| formula | symmetry | system | functional | κ-weighted median phonon MFP (MLIP, BTE, 300 K) [nm] |
|---|---|---|---|---|
| SrCaGe | Pnma, orthorhombic | temperature: 300 | Boltzmann equation in PET-MAD (on a structure that the potential relaxed and DFT didn't) | 20.2 |
| BaNiO2 | Cmcm, orthorhombic | temperature: 300 | Boltzmann equation in PET-MAD (on a structure that the potential relaxed and DFT didn't) | 10.5 |
| Na2CaPbO4 | P2/m, monoclinic | temperature: 300 | Boltzmann equation in PET-MAD (on a structure that the potential relaxed and DFT didn't) | 19.1 |
| SrZrV2O8 | I-4, tetragonal | temperature: 300 | Boltzmann equation in PET-OMat (on a structure that the potential relaxed and DFT didn't) | 4.3 |
| NaAgSr2O4 | P4/mmm, tetragonal | temperature: 300 | Boltzmann equation in PET-MAD (on a structure that the potential relaxed and DFT didn't) | 9.2 |
| CdNiF6 | P312, trigonal | temperature: 300 | Boltzmann equation in PET-OMat (on a structure that the potential relaxed and DFT didn't) | 16.6 |